First-principles data

Crystal & Space group & System & Method & Remark & Result \\
\hline
LaPdZn3 & Cmcm & - & r²SCAN & - & number of electrons in occupied 3d states per Zn atom 10; barycentre of the filled part of the Zn 3d band referenced to the Fermi energy -7.43 eV \\
NiCo$_{3}$Mo$_{2}$ & P$\bar{6}$m2, hexagonal & - & MACE-MPA-0 (machine-learned potential) & without LO-TO splitting & highest phonon wavenumber at q = 0 (without LO–TO splitting) 222 cm^-1 \\
V$_{x}$Ge$_{1-x}$O$_{2}$ (x = 0.5) & P4$_{2}$/mnm, tetragonal & random solid solution & r²SCAN+U & - & enthalpy of formation -2.19 eV atom⁻¹ \\
CoTeO$_{3}$ (cobalt(II) tellurite) & Pnma, orthorhombic & - & HSE & - & largest unsigned sphere-projected magnetic moment among cobalt sites 2.63 μ_B \\
RhTi$_{4}$Hf & C2/m, monoclinic & - & r²SCAN & - & plasma frequency ω$_{p}$ 3.04 eV; RMS Fermi velocity 2.80 ×10⁵ m/s; resistivity–mean free path product (ρλ) 16.3 ×10⁻¹⁶ Ω m²; lowest free-carrier plasma energy 2.41 eV; max. plasma freq. 3.49 eV; ρλ along the most favorable axis 13.3 ×10⁻¹⁶ Ω m² \\
Ti$_{4}$Ni$_{15}$O$_{24}$ & P$\bar{3}$m1, trigonal & - & HSE & - & largest unsigned sphere-projected magnetic moment among nickel sites 1.71 μ_B; largest unsigned sphere-projected magnetic moment among oxygen sites 0.10 μ_B \\
Fe$_{6}$Sc$_{2}$Ge$_{3}$ & P$\bar{6}$2m, hexagonal & - & r²SCAN & - & logarithmic volume derivative of the magnetic moment 0.94; K 108 GPa \\
GaLiSi$_{5}$As$_{6}$ & P31m, trigonal & - & r²SCAN & - & cell volume per atom 23.0 Å^3/atom \\